* Y2Pd9Sb [P4/mmm, No. 123]: DFT-r2SCAN G-modulus 59.9 GPa, Young's modulus of elasticity 158 GPa, Poisson ratio 0.32, D_calc 10.3 g/cm^3, bulk modulus −V(∂P/∂V) 146 GPa, AU 0.26
* CuFeCr4S8(110) surface [F-43m, No. 216], top layer a half-occupied layer of Cr2S4, then CuFeCr2S4, from the bulk band edges: DFT-HSE06 surface ionization potential 6.1 eV
* K8Bi2Te [Immm]: r2SCAN+rVV10 a-axis electron effective mass 0.16 m₀, electron effective mass along b 0.16 m₀, me* along c 0.18 m₀
* Rb3Np3TiS8 [R-3m, No. 166]: r2SCAN+rVV10 theoretical SOC-corrected band gap 0.00 eV
* junction between GaAs1−xSbx (x = 0.875) and AlxGa1−xSb (x = 0.4375), (001) orientation, at the in-plane lattice constant of InAs: HSE06+SOC conduction band offset ΔEc (positive if lower in GaAs0.125Sb0.875) 0.475 eV, valence band offset ΔEv (positive if lower in Al0.4375Ga0.5625Sb) 0.152 eV, theoretical energy gap of GaAs0.125Sb0.875 0.487 eV, theoretical energy gap of Al0.4375Ga0.5625Sb 1.113 eV
* EuZn2Si2O7 [Cmcm, No. 63]: DFT-HSE06 theoretical electronic band gap 1.9 eV
* Ag2CdSiS2Te2 [Fmm2]: PET-OMAD-S (machine-learned potential) θD from the mean sound velocity 188.8 K
* VAg2 [P6/mmm, No. 191]: PBEsol+DMFT (remark: not the ground state) largest persistent d-electron local moment in the paramagnet 2.815 Bohr magnetons, largest instantaneous d-shell magnetic moment 3.174 Bohr magnetons
* Sr2Ni3GaGe4 [P-4m2, No. 115]: DFT-r2SCAN ε2 at 0.5 eV excluding the intraband (Drude) term 71, ε2 at 0.75 eV excluding the intraband (Drude) term 37, ε2 at 1 eV excluding the intraband (Drude) term 33, ε2 at 1.25 eV excluding the intraband (Drude) term 19, ε2 at 1.5 eV excluding the intraband (Drude) term 14, ε2 at 2 eV excluding the intraband (Drude) term 13
* Ag2TeSe2S [Cc, No. 9], valence-band holes: HSE06+SOC S (900 K, doping 1e+18 cm⁻³) 683 μV/K, S (900 K, doping 1e+19 cm⁻³) 497 μV/K, S (900 K, doping 1e+20 cm⁻³) 302 μV/K, S (900 K, doping 1e+21 cm⁻³) 130 μV/K
* Cu2GeS3 (copper germanium sulfide) [Cm, No. 8], Imm2 order: DFT-r2SCAN V/N 18 Å^3/atom
* scheelite hafnium germanate, Cl at the O position, in the growth that favours it most: r2SCAN with HSE06 band edges formation energy (charge +1, Fermi level at VBM) -0.59 eV, formation energy (charge 0, Fermi level at VBM) 4.63 eV, formation energy (charge -1, Fermi level at VBM) 8.91 eV